LaSeO3F in P21/c by r2SCAN meta-GGA → incompressibility 54 GPa
HgAg2GeTe4 in I-4, p-type transport by r²SCAN + spin-orbit coupling (remark: The undoped crystal's own electrons and holes change the coefficient by 10 μV/K or more up to 10¹⁹ per cm³ at 300 K, up to 10¹⁹ at 600 K and up to 10²⁰ at 900 K, and the second set's often at heavier doping and lower temperature too. Those values, of which some even have their sign reversed, hang on the gap, and on giving electrons and holes the same relaxation time. r2SCAN usually makes a gap too narrow. HSE06 gives these bands a gap of 0.33 eV) → thermoelectric power at 600 K and a carrier density of 1e+18 cm⁻³ -55 uV/K, thermoelectric power at 600 K and a carrier density of 1e+19 cm⁻³ 86 uV/K, thermoelectric power at 600 K and a carrier density of 1e+20 cm⁻³ 166 uV/K, thermoelectric power at 600 K and a carrier density of 1e+21 cm⁻³ 64 uV/K
Ba-Ca-Au-Zn compound BaCaAu2Zn2 in P-3m1 by r2SCAN meta-GGA → incompressibility 50 GPa
FrLiAm2O4 in Cmcm by r2SCAN meta-GGA → calculated Eg^SOC 0.00 eV
CaAlSiN3 in P21 by r2SCAN meta-GGA → √⟨u_a²⟩ of Si at 298 K 0.055 Å, rms displacement of Si along the b axis at 298 K 0.052 Å, r.m.s. amplitude of thermal vibration of Si along the c-axis at T = 298 K 0.053 Å, √⟨u_a²⟩ of N at 298 K 0.070 Å, rms displacement of N along the b axis at 298 K 0.065 Å, r.m.s. amplitude of thermal vibration of N along the c-axis at T = 298 K 0.070 Å
titanium ruthenium tin silicide (Ti2Ru4SnSi) in P4/mmm, (112) surface by r2SCAN meta-GGA → surface formation energy 2.35 J m-2
C12H24Al2F12N24Zn3 in R-3 by r²SCAN + spin-orbit coupling → VB spin splitting 0.00 meV, valence-band spin-splitting strength αv 0.00 eV Å, conduction band spin-splitting energy 0.00 meV, spin-splitting coefficient αCB 0.00 eV Å
magnesium zinc manganese fluoride (MgZnMnF6) in P-31c, (10-10) surface, terminated by half a layer of Mn2F4 over MgZnF4, from the bulk band edges by r²SCAN+U → conduction band minimum below the vacuum level 2.29 eV